tetragonal SrLa₂Sc₂O₇ (strontium lanthanum scandium oxide) in I4/mmm, tetragonal; PBE0; total magnetic moment per atom 0.0 μ_B/atom